First-principles data

Sc4AgNi2Zn (R-3m) | r2SCAN+rVV10 | theoretical bandgap energy: 0.0 eV